Calculated properties

Formula	Space group	Theory	Result
HoCr2O5 (holmium chromium oxide)	#14	a search for other structures (r²SCAN+U, from learned potentials' guesses)	energy of the lowest competing structure found in a search relative to this crystal 23 meV per atom
CaNiSi2	Cmcm	DFT (r2SCAN)	superconducting energy gap 0.073 meV; London penetration depth λL 47 nm; coherence length in the superconducting state 1300 nm; Sommerfeld constant γ including the electron-phonon factor (1 + λ) 5.1 mJ/(K² mol of formula units); total density of states at EF (spin up + spin down) 0.38 per eV per atom; ħΩ_p 5.0 eV
Rb2PaUTe4 (rubidium protactinium uranium telluride)	#10	r²SCAN+rVV10	ħω_p 0.93 eV; root-mean-square Fermi velocity 2.20 ×10⁵ m/s; product of electrical resistivity ρ and carrier mean free path λ 129 ×10⁻¹⁶ Ω m²; ħω_p,min 0.13 eV; highest plasma frequency ωp in any direction 1.31 eV; resistivity scaling figure of merit ρλ for the best axis 70.0 ×10⁻¹⁶ Ω m²
Li1 Mn1 O7 P2	#5	r²SCAN + SOC	mL(Mn) with the spin axis along [1 0 −0.83] -0.028 Bohr magnetons